{"compound": "Ba2FInO3", "space_group": "P4/nmm, #129", "system": "under biaxial strain of +2% in the (001) plane, other dimensions fixed", "method": "DFT-PBEsol", "lowest optical phonon frequency at Γ (imaginary shown as negative) [cm-1]": 36.88, "mean electronic dielectric constant ε_∞": 3.970, "orientationally averaged refractive index in the long-wavelength limit": 1.992, "extraordinary minus ordinary refractive index": -0.070}
{"compound": "S2Sb", "space_group": "C2/m, #12", "system": "+0.5% isotropic strain within the (001) plane", "method": "rVV10", "lowest optical phonon frequency at Γ (imaginary shown as negative) [cm-1]": 23.09}
{"compound": "scandium tantalate", "space_group": "C2/c, #15", "system": "under biaxial strain of -3.6% in the (001) plane, other dimensions fixed", "method": "DFT-r2SCAN", "lowest optical phonon frequency at Γ (imaginary shown as negative) [cm-1]": 56.03}
{"compound": "BrCl3I8", "space_group": "P1, #1", "method": "HSE06+D3(BJ)", "lowest optical phonon frequency at Γ (imaginary shown as negative) [cm-1]": 13.96}
{"compound": "Mg3Sc2O6", "space_group": "R3m", "method": "MACE-MPA-0+D3(BJ) (machine-learned potential)", "lowest optical phonon frequency at Γ (imaginary shown as negative) [cm-1]": 68.57}
{"compound": "indium monotelluride", "space_group": "R3m, #160", "system": "-1.5% isotropic strain within the (0001) plane", "method": "rev-vdW-DF2", "lowest optical phonon frequency at Γ (imaginary shown as negative) [cm-1]": 32.20}
{"compound": "AlNbO4", "space_group": "Pnc2", "method": "DFT-HSE06", "lowest optical phonon frequency at Γ (imaginary shown as negative) [cm-1]": 148.9}
{"compound": "Ba2Cl2HgO2", "space_group": "C2/m, #12", "method": "r2SCAN+D3(BJ)-ATM", "lowest optical phonon frequency at Γ (imaginary shown as negative) [cm-1]": 72.54, "mean electronic dielectric constant ε_∞": 3.402, "orientationally averaged refractive index in the long-wavelength limit": 1.844}